Calculated properties

CaO2 (#225) by WC (remark: doubtful: it includes the strain energy of another functional's geometry) → relative energy vs. the I4/mmm polymorph 664.5 meV/atom
Y3GaN2 (#194) by r²SCAN → reflectance (λ = 450 nm) 31 %, reflectance (λ = 550 nm) 39 %, reflectance (λ = 633 nm) 50 %, reflectance (λ = 650 nm) 52 %
Hg(ClO4)2·6H2O (#164) by r2SCAN+rVV10 → splitting of the top two valence bands 0.00 eV
PdSn3 (#63) by r²SCAN → average partial charge on palladium by Bader partitioning -0.71 e, average partial charge on tin by Bader partitioning 0.24 e
La3RhPd2In2Sn (#38) by r²SCAN → modulus of elasticity in shear 28.3 GPa, elastic modulus 76.3 GPa, ν 0.35, theoretical density 8.37 g cm⁻³, B 84.2 GPa, universal anisotropic index 0.28
Ga3B2As5 (#44), neutral arsenic vacancy (next to 1 B), calculated in a cell of 50 atoms by LDA (remark: doubtful) → total spin magnetic moment of the cell 0.121 μB, largest local magnetic moment (spin contribution) 0.019 μB
Ga11Ti2V11O48 (#1) by r²SCAN → average volume per atom 9.8 Å³/atom
Ag2ZnGeS4 (#7) by BEEF-vdW → average volume per atom 22.7 Å³/atom
SrMnGeO5 (C2/m) by r2SCAN+U → theoretical density 5.27 g cm⁻³, energy above the convex hull of competing phases 1 meV/atom
Y2MnFe3Al4C2 (#69) by HSE → lowest optical-branch frequency at the BZ center (negative for an imaginary mode) 95.35 cm^-1
CuMgO2 (#67) by r²SCAN → mean atoms-in-molecules (AIM) basin volume for Cu 8.9 Å3, mean atoms-in-molecules (AIM) basin volume for Mg 4.6 Å3, mean atoms-in-molecules (AIM) basin volume for O 12.1 Å3
SrBe3O4 (#190), oxygen-site nitrogen, 6g site at (0.33, 0, 0) by r2SCAN with HSE06 band edges → zero-phonon transition energy for electron capture by the q = 0 defect 2.99 eV, Franck-Condon shift dFC for capture of an electron by a center of charge 0 1.11 eV, average phonon energy for electron capture in charge state 0 99 meV, Huang–Rhys factor (lower bound) for electron capture in the 0 charge state 11.2, classical electron capture barrier for charge state 0 0.80 eV, emission peak energy for radiative electron capture in charge state 0 1.89 eV